First-principles data

DFT-r2SCAN run on NbVRu₃Ge₂ (R3m, #160) finished: cell volume (hexagonal axes, 21 atoms) = 317.5 Å³, volume per atom = 15.12 Å³
r2SCAN+rVV10 run on Lu₂PoS₂ (Immm, #71) finished: unit-cell volume (10 atoms) = 285.8 Å³
DFT-r2SCAN run on KCuZrS3 (Cmcm) finished: unit cell volume = 519.1 Å³, number of formula units Z = 4, volume per atom = 21.63 Å³
DFT-r2SCAN run on Ga₈BiAs₇ (F-43m, #216) finished: volume of the conventional unit cell = 1524 Å³, number of formula units Z = 4, volume per atom = 23.81 Å³
DFT-PBE run on SrMgSiSe4 (Ama2) finished: cell volume = 776.2 Å³, number of formula units Z = 4
DFT-HSE06 run on TiCoMo (Imma, #74) finished: unit cell volume (12 atoms) = 170.2 Å³
MACE-MPA-0 (machine-learned potential) run on trigonal dititanium carbide (R-3m, #166) finished: unit-cell volume (hexagonal axes) = 118.4 Å³, number of atoms in the cell = 9
DFT-r2SCAN run on CsIn₈As₇Te₂ (P-4m2, #115) finished: conventional cell volume (18 atoms) = 558.9 Å³
r2SCAN+rVV10 run on Ca₃Cd₂O₅ (C2/m, #12) finished: volume of the conventional unit cell = 530.8 Å³, number of atoms in the cell = 40, volume per atom = 13.27 Å³
DFT-PBEsol run on Hf₂N₂O (I4/mmm, #139) finished: conventional cell volume = 170.1 Å³, number of atoms in the cell = 10
DFT-r2SCAN run on AlS (aluminum monosulfide) (R3m, #160) finished: unit cell volume (hexagonal axes) = 272.8 Å³, number of formula units Z = 6, volume per atom = 22.73 Å³
r2SCAN0 run on Ba₇Sr₈CuO₁₆ (C2/m, #12) finished: unit cell volume = 1173 Å³, number of formula units Z = 2, volume per atom = 18.33 Å³
rev-vdW-DF2 run on SnSi₇C₄ (P3m1, #156) finished: unit cell volume = 168.5 Å³, number of formula units Z = 1
PET-OMat-S (machine-learned potential) run on MnP-type WP (Pnma) finished: unit cell volume = 117.3 Å³, number of atoms in the cell = 8
DFT-PBEsol run on IrRhZn₄Si₂ (P-6m2, #187) finished: conventional cell volume = 115.1 Å³, number of atoms in the cell = 8
SevenNet-l3i5 (machine-learned potential) run on LaVO₃ (lanthanum vanadite) (Pm-3m, #221) finished: cell volume V = 62.10 Å³, number of formula units Z = 1, volume per atom = 12.42 Å³